First-principles data

With HSE, we obtain for triclinic Li<sub>5</sub>Ni<sub>3</sub>Co<sub>2</sub>O<sub>10</sub> (space group P-1, no. 2) a largest sphere-integrated Ni moment magnitude of 1.65 Bohr magnetons, a largest sphere-integrated Co moment magnitude of 0.99 Bohr magnetons and a largest sphere-integrated O moment magnitude of 0.11 Bohr magnetons.

With HSE, we obtain for Sr2CoReO6 (space group R-3) a largest sphere-integrated Co moment magnitude of 2.62 Bohr magnetons and a largest sphere-integrated Re moment magnitude of 0.42 Bohr magnetons.

Calculations on olivine MnFeSiO<sub>4</sub> with HSE yield a largest sphere-integrated Mn moment magnitude of 4.23 Bohr magnetons and a largest sphere-integrated Fe moment magnitude of 3.50 Bohr magnetons.

With HSE, we obtain for triclinic C<sub>10</sub>H<sub>6</sub>CuN<sub>6</sub>O<sub>8</sub> (space group P-1, no. 2) a largest sphere-integrated Cu moment magnitude of 0.76 Bohr magnetons.

Calculations on tetragonal KOsF<sub>8</sub> (space group P4/nmm, no. 129) with HSE yield a largest sphere-integrated Os moment magnitude of 0.51 Bohr magnetons.

With HSE, we obtain for Pb2Cu2Br7 (space group C2/m) a largest sphere-integrated Cu moment magnitude of 0.31 Bohr magnetons and a largest sphere-integrated Br moment magnitude of 0.13 Bohr magnetons.

Calculations on Fe5O3F7 (space group C2) with HSE yield a largest sphere-integrated Fe moment magnitude of 4.01 Bohr magnetons and a largest sphere-integrated O moment magnitude of 0.27 Bohr magnetons.

Calculations on monoclinic Mn<sub>8</sub>O<sub>13</sub>F<sub>3</sub> (space group Pm, no. 6) with HSE yield a largest sphere-integrated Mn moment magnitude of 3.31 Bohr magnetons and a largest sphere-integrated O moment magnitude of 0.20 Bohr magnetons.